First-principles data

DFT (r2SCAN) run on Au2ScCrS4 (C2/c) finished: cell volume = 1340 Å³, number of formula units Z = 8
AM05 run on Te8 Ti5 (No. 12) finished: cell volume = 641.7 Å³, number of formula units Z = 2, volume per atom = 24.68 Å³
MACE-MPA-0 (machine-learned potential) run on Ga1 In1 O5 Sr2 (No. 46) finished: cell volume = 544.4 Å³, number of formula units Z = 4
DFT (LDA) run on Ge1 Si2 Sn1 (No. 51) finished: cell volume (8 atoms) = 186.8 Å³
vdW-DF-cx run on Au1 In1 Ni1 Pd1 (No. 47) finished: cell volume = 62.45 Å³, number of atoms in the cell = 4
MS-PBEl run on Ti (P6/mmm) finished: cell volume = 51.46 Å³, number of atoms in the cell = 3
r²SCAN+rVV10 run on FeSc2TaS6 (P3m1) finished: cell volume = 810.0 Å³, number of formula units Z = 4
DFT (r2SCAN) run on Al1 As2 In1 (No. 156) finished: cell volume = 102.2 Å³, number of formula units Z = 1
DFT (r2SCAN) run on Zr3SiB4 (P-6m2) finished: cell volume = 99.28 Å³, number of formula units Z = 1
r²SCAN+U run on Cd1 Cu3 O4 (No. 223) finished: cell volume (Z = 2) = 171.0 Å³
r²SCAN+rVV10 run on HfTi2Al4 (I4/mmm) finished: cell volume = 235.7 Å³, number of formula units Z = 2
DFT (r2SCAN) run on Ga4 N1 Sb3 (No. 221) finished: cell volume = 167.3 Å³, number of formula units Z = 1, volume per atom = 20.92 Å³
DFT-PBEsol run on Co1 Mn6 Ni4 Pt1 (No. 38) finished: cell volume (24 atoms) = 293.1 Å³
BEEF-vdW run on As1 Au1 In2 Te2 (No. 119) finished: cell volume (12 atoms) = 404.5 Å³
vdW-DF3-opt2 run on Ba1 Na1 P1 (No. 129) finished: cell volume = 167.9 Å³, number of formula units Z = 2
PET-OMAD-S (machine-learned potential) run on Si4 Ta2 Ti1 Zr1 (No. 6) finished: cell volume = 123.0 Å³, number of formula units Z = 1
r²SCAN+rVV10 run on olivine-type magnesium thioaluminate finished: cell volume = 530.6 Å³, number of atoms in the cell = 28, volume per atom = 18.95 Å³
PET-OMat-S (machine-learned potential) run on Ca1 Cu1 Sn1 (No. 129) finished: cell volume = 141.3 Å³, number of atoms in the cell = 6
r²SCAN+U run on As7 Ba8 Cu4 N1 O32 (No. 6) finished: cell volume (52 atoms) = 879.8 Å³, volume per atom = 16.92 Å³
SevenNet-l3i5 (machine-learned potential) run on Fe3 Ge2 Sn1 (No. 191) finished: cell volume = 92.42 Å³, number of formula units Z = 1
r²SCANh run on Cr11 Si24 Ta1 (No. 22) finished: cell volume (Z = 4) = 1688 Å³
r²SCAN+U run on manganese dioxide (MnO2) (No. 10) finished: cell volume = 119.2 Å³, number of formula units Z = 4
DFT (r2SCAN) run on Ca1 Mg3 O4 (No. 166) finished: cell volume (hexagonal axes) = 248.6 Å³, number of atoms in the cell = 24, volume per atom = 10.36 Å³
DFT (r2SCAN) run on rock-salt scandium nitride finished: cell volume (Z = 4) = 91.78 Å³
DFT (r2SCAN) run on Na4 O4 Pu1 (No. 12) finished: cell volume = 272.9 Å³, number of formula units Z = 2
N12 run on Ge1 S4 Se1 Sn4 (No. 160) finished: cell volume (hexagonal axes, 30 atoms) = 731.2 Å³
r²SCAN+U run on K2 Mo1 O6 P1 (No. 42) finished: cell volume (Z = 4) = 569.2 Å³
MACE-MPA-0 (machine-learned potential) run on Al1 Fe1 O2 Sr6 (No. 225) finished: cell volume = 1132 Å³, number of atoms in the cell = 40, volume per atom = 28.31 Å³
EAM (force field) run on Al5 Ni3 (No. 123) (remark: doubtful: it relaxed to a cell whose proportions differ from the given one's by over 8%) finished: cell volume (8 atoms) = 99.52 Å³
DFT-PBEsol run on Au1 Cu7 In1 (No. 44) finished: cell volume = 236.6 Å³, number of atoms in the cell = 18, volume per atom = 13.14 Å³
vdW-DF-C09 run on Mg2NiZn (Fm-3m) finished: cell volume (Z = 4) = 239.4 Å³
DFT (LDA) run on Ga2 Se1 Te1 (No. 46) finished: cell volume = 377.2 Å³, number of atoms in the cell = 16